Computed values

- NaCl-type terbium antimonide, p-type conduction: HSE06 Seebeck coefficient at 300 K (doping 1e+18 per cm³) -4 μV/K, Seebeck coefficient at 300 K (doping 1e+19 per cm³) -4 μV/K, Seebeck coefficient at 300 K (doping 1e+20 per cm³) -4 μV/K, Seebeck coefficient at 300 K (doping 1e+21 per cm³) 4 μV/K
- Sc3Ni2Ga9 (Immm): r2SCAN+rVV10 shear modulus 61 GPa, Young's modulus 152 GPa
- Ag2P3 (C2/m): r2SCAN gap slope with pressure -42.3 meV/GPa, theoretical gap slope with log volume 2.99 eV, theoretical least direct gap slope with log volume 3.62 eV, hydrostatic bulk modulus 70.8 GPa
- SnMg₂SiP₄ (No. 82), neutral Vac_Mg, 2c site (0, 0.5, 0.25), under Mg-rich conditions: r2SCAN formation energy 4.3 eV
- bixbyite indium(III) oxide, Zn_In-N_O complex: r2SCAN metastable transition level above valence band (+1/0) 1.67 eV, metastable transition level above valence band (0/-1) 1.14 eV
- CoPt6In (P4/mmm): r2SCAN site moments (Co) 2.39 μB
- TmCo4B (P6/mmm), (10-11) surface, ending in half a plane of Tm over Co: r2SCAN (remark: 4f moments left out) moment within spheres of topmost atoms (Co) 1.90 μB
- Zr₃CBi (No. 63): r2SCAN elastic constant (C11) 217 GPa, elastic constant (C12) 97.0 GPa, elastic constant (C13) 88.5 GPa, elastic constant (C22) 127 GPa, elastic constant (C23) 106 GPa, elastic constant (C33) 256 GPa
- Cu₃W (No. 139): PBEsol density 12.47 g/cm³, mean distance to the nearest neighbour 2.530 Å, lattice constant a 4.148 Å, lattice constant c 5.795 Å, mean distance from the W site to its 12 nearest neighbours 2.658 Å
- Al₃NiCoTi (No. 139): PBEsol formation energy -0.6 eV/atom
- C₃₂H₃₂N₂ (No. 2): r2SCAN+rVV10 elastic constant (C45) 0.6 GPa, elastic constant (C46) -0.6 GPa, elastic constant (C56) -0.6 GPa
- NiKP₃O₉ (No. 146), temperature: 600 K: r2SCAN+U cubic forces at classical thermal displacements percent of harmonic 19, four phonon percent of heat carrying phonons scattering 18, tunnelling percent of conductivity 22
- Au₂AgNa₃C₆ (No. 12): r2SCAN mean electron effective mass 0.30 m_e
- Ni₉La₂Ca (No. 160): r2SCAN field gradient Vzz (Ca) -0.03 ×10²¹ V/m²
- Mo₂Er₂C₃ (No. 12): r2SCAN plasma frequency 2.65 eV, rms Fermi velocity 3.24 ×10⁵ m/s, resistivity times mean free path 25.7 ×10⁻¹⁶ Ω m², lowest plasma frequency 2.06 eV, highest plasma frequency 3.21 eV, resistivity times mean free path along best axis 17.3 ×10⁻¹⁶ Ω m²
- manganese(II) orthosilicate (Mn₂SiO₄) (No. 70): r2SCAN density 4.30 g/cm³, cohesive energy 5.62 eV/atom; vs measured: Mn2SiO4 (Pnma): density = 4.1 g/cm³ (293 K)